{"compound": "MoO3·H2O", "space_group": "No. 4", "method": "r²SCAN+rVV10", "calculated VBM–CBM gap [eV]": 2.39}
{"compound": "AuZn3LuSe5", "space_group": "No. 156", "method": "HSE06", "calculated VBM–CBM gap [eV]": 1.96}